First-principles data

Q: What does r2SCAN+rVV10 give for AlTaS4 [P2/m]?
A: The single-layer electron affinity is 6.05 eV, the monolayer thickness excluding van der Waals radii is 2.89 angstrom, the strain ε of the layer when freed from the bulk is 0.0 %, the basal spacing of the crystal is 5.91 angstrom and the nearest atom-pair distance across the interlayer gap is 3.65 angstrom.